Computed values

PdPtAg (P-3m1) by r²SCAN => unit-cell volume 94.08 Å³, number of formula units Z 2
Ca3Pd2Au2Ge4 (Immm) by r²SCAN => volume of the unit cell 462.0 Å³, number of formula units Z 2
hexagonal close-packed Sr by SevenNet-l3i5 (machine-learned potential) => cell volume (2 atoms) 109.9 Å³, volume per atom 54.97 Å³
Sr<sub>4</sub>Al<sub>5</sub>Cd (Amm2) by r²SCAN => volume of the conventional unit cell 601.3 Å³, number of formula units Z 2, volume per atom 30.07 Å³
Rb2NaPbAs2 (Ibam) by r²SCAN => volume of the unit cell (24 atoms) 799.4 Å³, volume per atom 33.31 Å³
BaSrPtH<sub>6</sub> (Pbam) by r²SCAN => cell volume 476.3 Å³, number of atoms in the cell 36
TiN by LDA => cell volume (Z = 4) 72.89 Å³
MnPd<sub>2</sub>Te (Fm-3m) by r²SCAN => cell volume V (Z = 4) 277.8 Å³